Simulation summary

Q: What does DFT-PBE give for AuPtPu (space group Imma)?
A: The conventional cell volume is 244.1 Å³ and the number of formula units Z is 4.

Task: estimate the DFT-PBE result for CuInW2O8 (space group P2).
Answer: unit cell volume 145.3 Å³ and number of atoms in the cell 12

Task: estimate the DFT (r2SCAN) result for CaLa4Y2 (space group R-3m).
Answer: conventional cell volume (hexagonal axes) 789.8 Å³ and number of formula units Z 3

Q: What does EAM (force field) give for W5Ta4Ti (space group P4/mmm)?
A: The conventional cell volume (10 atoms) is 167.5 Å³ and the volume per atom is 16.75 Å³.

Q: What does HSEsol give for Al5Ta (space group R32)?
A: The cell volume V (hexagonal axes) is 285.9 Å³ and the number of atoms in the cell is 18.

Task: estimate the DFT (r2SCAN) result for Fe7O10 (space group C2/m).
Answer: volume of the unit cell 370.3 Å³, number of atoms in the cell 34 and volume per atom 10.89 Å³

Q: What does DFT-PBEsol give for Heusler GaRu2Ta?
A: The volume of the unit cell (Z = 4) is 230.1 Å³.

Q: What does optB88-vdW give for dihafnium nitride (Hf2N) (space group P42/mnm)?
A: The cell volume V (6 atoms) is 92.56 Å³.

Task: estimate the MACE-MPA-0 (machine-learned potential) result for Ta2NbO6 (space group P-3m1) (remark: doubtful: it relaxed to a cell whose proportions differ from the given one's by over 8%).
Answer: conventional cell volume 95.25 Å³ and number of atoms in the cell 9

Task: estimate the MACE-MPA-0 (machine-learned potential) result for InPt5As (space group P4/mmm).
Answer: conventional cell volume 117.2 Å³ and number of formula units Z 1

Q: What does PET-OMat-S (machine-learned potential) give for SrMgF4 (space group P4/mmm)?
A: The unit cell volume (Z = 1) is 81.25 Å³ and the volume per atom is 13.54 Å³.

Task: estimate the DFT (r2SCAN) result for magnesium aluminum oxide (MgAl2O4) (space group Pmma).
Answer: unit cell volume (14 atoms) 133.0 Å³

Task: estimate the DFT-PBEsol result for potassium tetraborate (K2B4O7) (space group P-1).
Answer: cell volume V (52 atoms) 622.4 Å³

Q: What does PET-OMAD-S+D3(BJ) (machine-learned potential) give for Zn2MgS2Se (space group I-4m2)?
A: The unit cell volume (12 atoms) is 248.5 Å³ and the volume per atom is 20.71 Å³.

Task: estimate the r2SCAN+rVV10 result for silicon monotelluride (SiTe) (space group R3m).
Answer: unit-cell volume (hexagonal axes, 6 atoms) 148.4 Å³

Q: What does DFT (r2SCAN) give for SnAu3Sb2 (space group I4/mmm)?
A: The volume of the unit cell (12 atoms) is 279.7 Å³ and the volume per atom is 23.31 Å³.

Q: What does DFT-PBEsol give for CSi3 (space group Pm)?
A: The unit-cell volume (Z = 3) is 176.3 Å³.

Q: What does DFT (r2SCAN) give for Pd4ZrLi3 (space group Im-3m)?
A: The volume of the conventional unit cell (16 atoms) is 236.0 Å³ and the volume per atom is 14.75 Å³.

Task: estimate the MACE-MPA-0 (machine-learned potential) result for Ru3LaSr2O9 (space group P-3m1).
Answer: unit cell volume 190.3 Å³, number of atoms in the cell 15 and volume per atom 12.68 Å³

Task: estimate the DFT-PBEsol result for nickel (Ni) (space group Fm-3m).
Answer: cell volume 41.41 Å³, number of atoms in the cell 4 and volume per atom 10.35 Å³

Task: estimate the r2SCAN+rVV10 result for PbCdSSe (space group P-6m2).
Answer: unit cell volume (8 atoms) 196.1 Å³

Task: estimate the DFT (r2SCAN) result for AuI (space group F-43m).
Answer: conventional cell volume 268.9 Å³, number of atoms in the cell 8 and volume per atom 33.61 Å³

Task: estimate the DFT-PBEsol result for Au5Pd (space group Cmmm).
Answer: conventional cell volume (Z = 2) 198.5 Å³ and volume per atom 16.54 Å³

Q: What does DFT (r2SCAN) give for MgPbSeTe (space group P63mc)?
A: The unit cell volume is 258.8 Å³ and the number of atoms in the cell is 8.